Compound, Symmetry, System, Functional, Eb of one added F atom [eV], ΔV on adding one F atom [Å³], Change in total magnetic moment of the cell on adding one F atom [μ_B]
Y3Ni19B10, C2/m, interstitial F, r2SCAN, 2.14, 8.4, 0.00